crystal & symmetry & system & method & remark & result \\
\hline
Ca2Co(CN)2 & Ibam & - & r2SCAN meta-GGA & - & Fermi-level density of states 0.26 per eV per atom \\
CrPd2Ag & P4/mmm & - & DFT-LDA & - & density of states within about 0.2 eV of the Fermi energy 0.819 states/eV per atom; mean magnitude of the group velocity on the Fermi surface 3.035 10⁵ m/s; near-EF spin polarization 75.55 %; maximum site-projected spin moment 3.260 μ_B \\
K2Np2HfSe6 & C2/m & - & r²SCAN+rVV10 shifted to the HSE06 gap & - & calculated optical absorption onset relative to Eg 0.47 eV; photon energy at which the direct absorption coefficient reaches 10 μm⁻¹ 1.78 eV; direct optical absorption coefficient α at λ = 589 nm 22 per μm; ideal solar cell efficiency η (thickness L = 0.5 μm, direct absorption) 19.1 % \\
CePaC2 & R-3m & - & HSE06 hybrid DFT & - & ΔHf -0.41 eV/atom \\
Ag2ZnSiO4 & I-4 & electrons & HSE06 + SOC & - & thermopower S with 1e+18 carriers/cm³ at room temperature -362 μV K⁻¹; thermopower S with 1e+19 carriers/cm³ at room temperature -176 μV K⁻¹; thermopower S with 1e+20 carriers/cm³ at room temperature -51 μV K⁻¹ \\
Th3As4 & I-43d & temperature: 600, bands: hse06, carriers: holes, doping: 19 & r²SCAN's bands fitted to HSE06's (with spin-orbit coupling) & - & bandgap of the input band structure (HSE06 with SOC) 0.43 eV \\
PtGe2 (110) (Pnnm)/Sn (101) (I41/amd) junction & - & - & r²SCAN+rVV10 & - & work of separation W_sep 1.29 J/m^2; shortest nearest-neighbor distance across the interface 2.72 angstrom; junction contact potential 0.23 eV \\
Pd5AgAu12 & C2/m & - & r2SCAN meta-GGA & - & ρλ along the worst axis 11.6 ×10⁻¹⁶ Ω m² \\
I-42d CuAlTe2(110) on F-43m CdSe(110) & - & - & HSE06 hybrid DFT & this method missed its lab check & barrier height for electrons going from the substrate to the film 1.76 eV \\
Po2Bi2S & - & sheet, two layers, parallel, Po over Bi & r²SCAN+D3(BJ) & - & binding energy per unit area between the two layers 0.334 J/m^2 \\
AlSbSe4 & C2/m & temp. 600 K & r²SCAN+rVV10 & metallic, and in good metals electrons carry most of the heat; the lattice part leaves out scattering by electrons, so may be too high & κL 3.1 W/(m·K); monoisotopic lattice thermal conductivity 3.1 W/(m·K); phonon thermal conductivity κph in grains of size 100 nm 2.3 W/(m·K); lattice thermal diffusivity 1.9 mm²/s; heat capacity at constant volume (Cv) 1.67 MJ/(m³ K); heat-capacity-weighted anharmonic linewidth (% of frequency) 4.8 \\
Mg3MnScN4 & I-4m2 & - & r2SCAN meta-GGA & - & ΔHf -0.88 eV/atom \\
NiRu3Ir12 & P4/mmm & - & r2SCAN meta-GGA & - & Ru–Ir nearest-neighbor distance 2.65 angstrom; Ir–Ir nearest-neighbor distance 2.69 angstrom; Ni–Ir nearest-neighbor distance 2.69 angstrom \\
HP2-SiS2 & P21/c & - & r²SCAN with HSE06 band edges & only lower bounds & p-type limit of EF − EV -0.28 eV; n-type pinning energy below the conduction band minimum -0.54 eV \\
Ba3Al2Ge2 & Immm & - & DFT (PBEsol) & - & compression modulus 36 GPa \\
LaSc5Ru6 & Immm & - & r2SCAN meta-GGA & - & elastic constant C11 222 GPa; elastic constant C12 81.5 GPa; elastic constant C13 122 GPa; elastic constant C22 262 GPa; elastic constant C23 77.9 GPa; elastic constant C33 218 GPa \\